BiLaSb4 in P2_1/m / DFT-r2SCAN / shear elastic modulus 21 GPa / Young modulus 54 GPa